Simulation summary

We ran DFT-LDA on orthorhombic RbCN in Pmmn, no. 59 and found that its cell volume is 141.3 Å³ and its number of atoms in the cell is 6.
We ran PET-OMAD-S (machine-learned potential) on tetragonal ZnCdO2 in P4/mmm, no. 123 and found that its cell volume is 46.15 Å³ and its number of formula units Z is 1.
When orthorhombic IrGa2 in Cmcm, no. 63 is calculated with GGA-PBE, the cell volume is 568.1 Å³ and the number of formula units Z is 12.
When PbTe in Fm-3m is calculated with PET-OMat-S (machine-learned potential), the cell volume is 283.9 Å³ and the number of atoms in the cell is 8.